Simulation summary

monoclinic MnSbPoO6 (Cc) was studied in DFT-HSE06, where its calculated E_gap equals 2.56 eV.
Within DFT-r2SCAN, molybdenum/gallium phosphide (110) is found to have an energy per unit interface area of 1.17 J m⁻².
NiPdZn2As2 (P-4m2) (+0.75% uniaxial strain along [100]) was studied in PET-OMat-S (machine-learned potential), where its minimum optical phonon frequency ω_min at the Γ point (imaginary modes negative) equals 60.20 1/cm.
A Si-on-Mg antisite defect in wadsleyite (Mg2SiO4) (site 8g at 0.25 0.63 0.25) was studied in r2SCAN with HSE06 band edges (remark: further charges may be stable), where its ZPL position for hole capture by a center of charge 0 equals 4.61 eV, its relaxation energy for hole capture in charge state 0 equals 1.67 eV, its mean phonon energy E_ph for capture of a hole by the 0 charge state equals 74 meV, its Huang–Rhys factor S (lower bound, hole capture, q = 0) equals 22.6, its classical barrier for nonradiative hole capture in charge state 0 equals 1.30 eV and its PL peak position for radiative hole capture by the 0 charge state equals 2.95 eV.
Within DFT-r2SCAN, orthorhombic perovskite GdGaO3 is found to have a mean atomic volume of 11.2 Å3/atom.
Co2HfGe (Cmcm) was studied in DFT-r2SCAN, where its mean atomic volume equals 14.2 Å3/atom.
AgZn8Ga5 (I-4) was studied in DFT-r2SCAN, where its ε_2^inter(0.5 eV) equals 141, its ε_2^inter(0.75 eV) equals 103, its ε_2^inter(1 eV) equals 90, its ε_2^inter(1.25 eV) equals 74, its ε_2^inter(1.5 eV) equals 65 and its ε_2^inter(2 eV) equals 34.
A (001)-oriented surface of monoclinic Pd2Pt (C2/m) was studied in r2SCAN+rVV10, where its E_surf equals 1.99 J m⁻².